{"formula": "Sr2SnO4", "sg": "P42/ncm", "case": "Cr substituting for Sn, 1 in 4", "xc": "PBEsol+U", "net spin moment of the cell [μB]": 1.997, "largest spin moment on one atom [μB]": 2.061}
{"formula": "InGaO3 II", "case": "point defect Ru_Ga, 1/6 substitution", "xc": "r²SCAN+rVV10", "net spin moment of the cell [μB]": 3.062, "largest spin moment on one atom [μB]": 1.945}
{"formula": "delafossite LaCuO2", "case": "point defect Cd_Cu, 12.5% Cd doping", "xc": "r²SCAN", "net spin moment of the cell [μB]": 1, "largest spin moment on one atom [μB]": 0.146}
{"formula": "Ba2Lu2O5", "sg": "Ima2", "case": "neutral point defect V_Ba, supercell size: 36 atoms", "xc": "r²SCAN+D3(BJ)", "remark": "doubtful", "net spin moment of the cell [μB]": 0.318, "largest spin moment on one atom [μB]": 0.146}
{"formula": "Si2SSe3", "sg": "Cm", "case": "point defect As_Se (site 3 of 3), 1/18 substitution", "xc": "SOGGA11", "net spin moment of the cell [μB]": 1, "largest spin moment on one atom [μB]": 0.309}
{"formula": "La2Hf3O9", "sg": "I23", "case": "point defect In_Hf, 1/6 substitution", "xc": "LDA", "net spin moment of the cell [μB]": 0.999, "largest spin moment on one atom [μB]": 0.384}
{"formula": "AgNCO", "sg": "Cmcm", "case": "point defect Cr_Ag, 1/8 substitution", "xc": "TM", "remark": "doubtful: the moment doesn't fit the electron count, so bands are partly filled on this k-mesh", "net spin moment of the cell [μB]": 4.779, "largest spin moment on one atom [μB]": 3.853}
{"formula": "Sn2Cr3Se8", "sg": "C2/m", "case": "neutral point defect V_Cr (site 1 of 2), supercell size: 26 atoms", "xc": "HSEsol", "net spin moment of the cell [μB]": 13.7, "largest spin moment on one atom [μB]": 3.251}
{"formula": "Rh12CoNi3", "sg": "P4/mmm", "case": "point defect Ir_Rh (site 1 of 5), 8.33% Ir doping", "xc": "HSE", "remark": "doubtful", "net spin moment of the cell [μB]": 14.03}
{"formula": "MgCd4O5", "sg": "I-4", "case": "N substituting for O (next to 4 Cd), 1 in 20", "xc": "mBJ", "net spin moment of the cell [μB]": 1, "largest spin moment on one atom [μB]": 0.642}
{"formula": "2H-molybdenum(IV) telluride", "sg": "P6_3/mmc", "case": "point defect Al_Mo, 1/8 substitution", "xc": "rVV10", "remark": "doubtful", "net spin moment of the cell [μB]": 1}
{"formula": "double perovskite La2CoPtO6", "case": "point defect Bi_Co, 1/4 substitution", "xc": "HSE", "net spin moment of the cell [μB]": 8, "largest spin moment on one atom [μB]": 2.668}
{"formula": "Cd3ZnSn2O8", "sg": "Imm2", "case": "point defect Al_Sn, 1/4 substitution", "xc": "GGA-PBEsol", "remark": "doubtful", "net spin moment of the cell [μB]": 1}
{"formula": "Cr2MnPd9", "sg": "P4/mmm", "case": "point defect Zn_Pd (site 3 of 4), 1/36 substitution", "xc": "EV93", "remark": "doubtful", "net spin moment of the cell [μB]": 41.71}
{"formula": "Hf3ZrS3Se5", "sg": "P1", "case": "point defect I_Se (site 1 of 5), 1/10 substitution", "xc": "B3LYP", "remark": "doubtful", "net spin moment of the cell [μB]": 0.496, "largest spin moment on one atom [μB]": 0.084}
{"formula": "M'-type yttrium orthotantalate", "case": "point defect Na_Ta, 25% Na doping", "xc": "r²SCAN+D3(BJ)-ATM", "net spin moment of the cell [μB]": 4, "largest spin moment on one atom [μB]": 0.785}
{"formula": "Ga3BP4", "sg": "Amm2", "case": "neutral point defect P_i, supercell size: 32 atoms", "xc": "r²SCAN+D4", "net spin moment of the cell [μB]": 0.936, "largest spin moment on one atom [μB]": 0.139}
{"formula": "CsRb2Ag3Bi2", "sg": "R-3m", "case": "point defect Pt_Ag, 1/12 substitution", "xc": "optB86b-vdW", "net spin moment of the cell [μB]": 0.958, "largest spin moment on one atom [μB]": 0.230}
{"formula": "RbTe", "sg": "P-62m", "case": "neutral point defect Rb_i, supercell size: 36 atoms", "xc": "HSE", "net spin moment of the cell [μB]": 1, "largest spin moment on one atom [μB]": 0.105}
{"formula": "InGa3Al4As8", "sg": "Pm", "case": "neutral point defect V_As (site 7 of 8), supercell size: 64 atoms", "xc": "r²SCAN", "net spin moment of the cell [μB]": 1, "largest spin moment on one atom [μB]": 0.092}
{"formula": "LiCd2GaS4", "sg": "I-42m", "case": "neutral Cd vacancy, 32-atom cell", "xc": "GAM", "net spin moment of the cell [μB]": 2, "largest spin moment on one atom [μB]": 0.291}
{"formula": "K2NaMnCl6", "sg": "I4/m", "case": "point defect Cs_K, 1/6 substitution", "xc": "r²SCAN", "net spin moment of the cell [μB]": 12, "largest spin moment on one atom [μB]": 3.752}
{"formula": "Zr3PbO8", "sg": "I-42m", "case": "neutral point defect V_Zr (8-fold site), supercell size: 24 atoms", "xc": "Hartree-Fock", "net spin moment of the cell [μB]": 4, "largest spin moment on one atom [μB]": 0.944}
{"formula": "Hg2AsCl2", "sg": "C2/m", "case": "neutral point defect V_As (site 2 of 2), supercell size: 40 atoms", "xc": "GGA-PBEsol", "remark": "doubtful", "net spin moment of the cell [μB]": 0.334, "largest spin moment on one atom [μB]": 0.028}
{"formula": "BaSbH", "sg": "P1", "case": "point defect Si_Sb (7-fold site), 1/12 substitution", "xc": "N12", "remark": "doubtful", "net spin moment of the cell [μB]": 0.499, "largest spin moment on one atom [μB]": 0.068}
{"formula": "hexagonal delafossite ScCuO2", "case": "vanadium at the Sc position, 1/8 substitution", "xc": "AK13", "net spin moment of the cell [μB]": 2.001, "largest spin moment on one atom [μB]": 1.928}
{"formula": "SnGe2Si3N8", "sg": "Pm", "case": "neutral N vacancy (site 6 of 8), 28-atom cell", "xc": "LDA", "remark": "doubtful", "net spin moment of the cell [μB]": 0.167, "largest spin moment on one atom [μB]": 0.047}
{"formula": "ZrCrB", "sg": "P4/nmm", "case": "neutral point defect V_Zr, supercell size: 24 atoms", "xc": "r²SCAN", "remark": "doubtful", "net spin moment of the cell [μB]": 1.836}
{"formula": "MgCd2ZnO4", "sg": "P3m1", "case": "neutral point defect V_Cd (site 3 of 4), supercell size: 48 atoms", "xc": "HLE16", "remark": "doubtful: the moment doesn't fit the electron count, so bands are partly filled on this k-mesh", "net spin moment of the cell [μB]": 1.767, "largest spin moment on one atom [μB]": 0.471}
{"formula": "BaCaRu2O8", "sg": "R-3", "case": "neutral point defect H_i, supercell size: 36 atoms", "xc": "r²SCAN+D3(BJ)-ATM", "net spin moment of the cell [μB]": 11, "largest spin moment on one atom [μB]": 0.941}
{"formula": "TiAl2Cl8", "sg": "C2/c", "case": "neutral point defect V_Al, supercell size: 44 atoms", "xc": "rVV10", "net spin moment of the cell [μB]": 5, "largest spin moment on one atom [μB]": 1.442}
{"formula": "copper(II) metasilicate", "sg": "Pmma", "case": "point defect Cr_Cu, 1/6 substitution", "xc": "r²SCAN", "remark": "not the ground state", "net spin moment of the cell [μB]": 7, "largest spin moment on one atom [μB]": 2.505}